DFT results

Ti5MoMn4 (P4/mmm) by DFT (r2SCAN) => D_calc 6.11 g/cm^3
AlWO2Cl4 (C2/m) by DFT (r2SCAN) => D_calc 4.06 g/cm^3, decomposition energy ΔEd (compound minus competing phases) 60 meV/atom, cohesive energy (E_coh) 4.63 eV/atom
Mo3ReO12 (P4), no spin by r²SCAN+U => D_calc 5.05 g/cm^3, DOS at the Fermi level 0.073 per eV per atom
Nb4MoBe2Si (I4/mcm) by DFT (r2SCAN) => D_calc 7.25 g/cm^3, decomposition energy ΔEd (compound minus competing phases) 29 meV/atom, cohesive energy (E_coh) 5.86 eV/atom, DOS at the Fermi level 0.59 per eV per atom